Simulation summary

r²SCAN gives Lu<sub>13</sub>Ni<sub>6</sub>In intermetallic (space group #166) a N(E<sub>F</sub>) of 0.93 per eV per atom. r²SCAN gives plutonium manganese ruthenium silicide (PuMnRuSi<sub>2</sub>) (space group #119) a N(E<sub>F</sub>) of 0.64 per eV per atom. r²SCAN predicts that Ba3Au4Al4 (space group Cmcm) has a N(E<sub>F</sub>) of 0.43 per eV per atom. r²SCAN gives RhPd<sub>3</sub>In<sub>4</sub> intermetallic (space group #123) a N(E<sub>F</sub>) of 0.36 per eV per atom. r²SCAN predicts that zirconium tin nitride (Zr<sub>5</sub>Sn<sub>3</sub>N) (space group #193) has a N(E<sub>F</sub>) of 0.50 per eV per atom. r²SCAN predicts that Y<sub>2</sub>MgNi<sub>2</sub> intermetallic (space group #71) has a N(E<sub>F</sub>) of 0.69 per eV per atom. r²SCAN predicts that Sc<sub>2</sub>CrRu<sub>3</sub> intermetallic (space group #194) has a N(E<sub>F</sub>) of 0.85 per eV per atom. r²SCAN gives Nb<sub>3</sub>W<sub>5</sub> intermetallic (space group #229) a N(E<sub>F</sub>) of 0.44 per eV per atom. r²SCAN gives YNiZn intermetallic (space group #189) a N(E<sub>F</sub>) of 0.75 per eV per atom. r²SCAN gives CrFeCoSi (space group F-43m) a N(E<sub>F</sub>) of 0.47 per eV per atom. r²SCAN predicts that Ti<sub>3</sub>Ir<sub>5</sub> intermetallic (space group #65) has a N(E<sub>F</sub>) of 0.46 per eV per atom. r²SCAN gives terbium aluminum germanide (TbAl<sub>2</sub>Ge<sub>2</sub>) (space group #164) a N(E<sub>F</sub>) of 0.29 per eV per atom. r²SCAN predicts that strontium iridium silicide (Sr<sub>3</sub>Ir<sub>4</sub>Si<sub>4</sub>) (space group #71) has a N(E<sub>F</sub>) of 0.33 per eV per atom. r²SCAN predicts that Ti<sub>3</sub>Pd<sub>4</sub>In intermetallic (space group #51) has a N(E<sub>F</sub>) of 0.66 per eV per atom. r²SCAN gives Mg2Ag3Au3 (space group Immm) a N(E<sub>F</sub>) of 0.27 per eV per atom. r²SCAN predicts that Pt<sub>6</sub>AuIn intermetallic (space group #123) has a N(E<sub>F</sub>) of 0.94 per eV per atom. r²SCAN predicts that TiPd<sub>2</sub>Zn<sub>2</sub>In intermetallic (space group #164) has a N(E<sub>F</sub>) of 0.68 per eV per atom. r²SCAN predicts that SrMgZn<sub>3</sub> intermetallic (space group #131) has a N(E<sub>F</sub>) of 0.56 per eV per atom. r²SCAN gives neodymium cobalt silicide (NdCoSi<sub>3</sub>) (space group #107) a N(E<sub>F</sub>) of 0.34 per eV per atom. r²SCAN gives CaMoNiP2 (space group I-4m2) a N(E<sub>F</sub>) of 0.42 per eV per atom. r2SCAN+rVV10 predicts that Ca<sub>3</sub>Rh intermetallic (space group #63) has a N(E<sub>F</sub>) of 0.60 per eV per atom. r2SCAN+rVV10 predicts that strontium bismuth tin sulfide (Sr<sub>2</sub>BiSnS<sub>5</sub>) (space group #36) has a N(E<sub>F</sub>) of 0.16 per eV per atom. r²SCAN gives Y<sub>3</sub>P<sub>2</sub>Se (space group #164) a N(E<sub>F</sub>) of 0.21 per eV per atom. r²SCAN predicts that hafnium cobalt ruthenium carbide (HfCoRu<sub>2</sub>C) (space group #123) has a N(E<sub>F</sub>) of 0.26 per eV per atom. r²SCAN gives Ti<sub>12</sub>Ga<sub>3</sub>Sn intermetallic (space group #47) a N(E<sub>F</sub>) of 1.03 per eV per atom. r²SCAN predicts that NbVMo<sub>2</sub> intermetallic (space group #51) has a N(E<sub>F</sub>) of 0.62 per eV per atom. r²SCAN gives barium gallium silicide (Ba<sub>4</sub>Ga<sub>3</sub>Si) (space group #25) a N(E<sub>F</sub>) of 0.40 per eV per atom. r2SCAN+rVV10 predicts that Na3Sr2YbBiAs2 (space group Amm2) has a N(E<sub>F</sub>) of 0.098 per eV per atom. r²SCAN predicts that MoNiPd intermetallic (space group #44) has a N(E<sub>F</sub>) of 0.67 per eV per atom. r²SCAN gives CuZn<sub>4</sub>Ga intermetallic (space group #140) a N(E<sub>F</sub>) of 0.27 per eV per atom. r²SCAN predicts that UPdCu<sub>4</sub> intermetallic (space group #216) has a N(E<sub>F</sub>) of 0.58 per eV per atom. r²SCAN gives barium molybdenum nitride (Ba<sub>2</sub>Mo<sub>2</sub>N<sub>5</sub>) (space group #12) a N(E<sub>F</sub>) of 0.11 per eV per atom.